DFT results

We ran DFT (PBE) on trigonal ScSI (space group No. 156) and found that its magnetic moment is 0.00 μB per formula unit.

We ran DFT (PBE) on Y2Fe15Ga2 (space group R-3m) and found that its magnetic moment is 28.08 μB per formula unit.

When Ge(SH)2 (space group P21) is calculated with r2SCAN meta-GGA, the magnetic moment is 0.00 μB per formula unit.

We ran r2SCAN meta-GGA on trigonal Li₃GeSb₃Te₇ (space group No. 156) and found that its magnetic moment is 0.00 μB per formula unit.

When orthorhombic MgCoAl₄ (space group No. 51) is calculated with r2SCAN meta-GGA, the magnetic moment is 0.00 μB per formula unit.

We ran r2SCAN meta-GGA on KIn3Cr2V2Cl12 (space group C2) and found that its magnetic moment is 0.00 μB per formula unit.

We ran r2SCAN meta-GGA on tetragonal La₄TaN₅ (space group No. 87) and found that its magnetic moment is 0.00 μB per formula unit.

When trigonal LiMnOF (space group No. 156) is calculated with r²SCAN+U, the magnetic moment is 0.00 μB per formula unit.

We ran HSE06 hybrid DFT on orthorhombic MnFe₄Ni (space group No. 38) (remark: another spin order may be lower) and found that its magnetic moment is 15.89 μB per formula unit.

When trigonal Zr₂NbN₃ (space group No. 164) is calculated with DFT (PBEsol), the magnetic moment is 0.00 μB per formula unit.

We ran r2SCAN meta-GGA on orthorhombic Sr₃Al₂N₄ (space group No. 52) and found that its magnetic moment is 0.00 μB per formula unit.

We ran r²SCAN+rVV10 on rhombohedral RuRh₃AgP₁₂ (space group No. 148) and found that its magnetic moment is 0.00 μB per formula unit.

When FePd2Pt2 (space group Cm) is calculated with DFT (PBEsol) (remark: another spin order may be lower), the magnetic moment is 4.17 μB per formula unit.

When rhombohedral ZnLa₂VO₆ (space group No. 148) is calculated with MS-PBEl (remark: another spin order may be lower), the magnetic moment is 1.0 μB per formula unit.

When trigonal BiRuO₃(SeO₄) (space group No. 147) is calculated with r²SCAN+rVV10, the magnetic moment is 0.00 μB per formula unit.

When monoclinic Li₂ZnO₂ (space group No. 10) is calculated with r²SCANh, the magnetic moment is 0.00 μB per formula unit.